Formula  Symmetry  Theory  Result
Mg$_{2}$K$_{3}$F$_{7}$  #139  r²SCAN  cell volume V 329.8 Å³; number of atoms in the cell 24; volume per atom 13.74 Å³
KNCO  #160  r²SCAN  cell volume V (hexagonal axes, 12 atoms) 237.7 Å³
VNbCr$_{2}$O$_{8}$  #47  PBEsol  cell volume V 121.3 Å³; number of atoms in the cell 12; volume per atom 10.10 Å³
PtPdV  #42  PET-OMat-S (machine-learned potential)  cell volume V 699.5 Å³; number of formula units Z 16